First-principles data

| Crystal | Symmetry | Theory | Result |
|---|---|---|---|
| monoclinic AgCd₂GaTe₄ | Cm | r2SCAN+rVV10 | cell volume V 518.6 Å³; number of atoms in the cell 16 |
| rhombohedral In₄GaSb₅ | R3m | GGA-PBEsol | unit cell volume (hexagonal axes) 1003 Å³; number of formula units Z 3 |
| rhombohedral GaAlO₃ | R3c | PET-OMAD-S (machine-learned potential) | conventional cell volume (hexagonal axes, 30 atoms) 273.4 Å³; volume per atom 9.115 Å³ |
| cubic Sr₃CaPb₁₂ | Im3̄m | GGA-PBE | unit-cell volume 1019 Å³; number of atoms in the cell 32 |